Fe$_{4}$GeBAs (P4/mbm, #127); r²SCAN; cell volume: 339.9 Å³; number of formula units Z: 4; volume per atom: 12.14 Å³
RuRhZnSn (F-43m); HSE; unit cell volume: 236.5 Å³; number of atoms in the cell: 16; volume per atom: 14.78 Å³
InGa5AsSb5 (Pmm2); GGA-PBEsol; cell volume V: 341.1 Å³; number of atoms in the cell: 12
Ge$_{3}$Si (P3m1, #156); GFN1-xTB (tight binding); unit cell volume: 94.90 Å³; number of formula units Z: 1; volume per atom: 23.72 Å³
Bi$_{2}$Te$_{2}$Se (Immm, #71); LDA; unit cell volume: 322.7 Å³; number of formula units Z: 2
CrLiGe$_{2}$O$_{6}$ (P2$_{1}$/c, #14); GGA-PBEsol; unit-cell volume: 430.4 Å³; number of formula units Z: 4; volume per atom: 10.76 Å³
K$_{3}$SH (Pm$\bar{3}$m, #221); LDA; cell volume (Z = 1): 116.2 Å³
GaInB$_{5}$Sb$_{7}$ (R3m, #160); PET-OMat-S (machine-learned potential); volume of the conventional unit cell (hexagonal axes): 921.4 Å³; number of formula units Z: 3; volume per atom: 21.94 Å³
Zn$_{2}$Cd$_{3}$S$_{3}$Te$_{2}$ (Cm, #8); r²SCAN; unit cell volume: 527.7 Å³; number of formula units Z: 2
In$_{3}$BiSe$_{6}$ (Pm, #6); HSE06+D3(BJ); unit cell volume (10 atoms): 251.9 Å³
Pt$_{5}$PdTi$_{2}$ (Pbam, #55); r²SCAN; cell volume (16 atoms): 240.2 Å³
Mn$_{2}$Cu$_{3}$O$_{5}$F (Cm, #8); r2SCAN+rVV10; cell volume V: 233.2 Å³; number of formula units Z: 2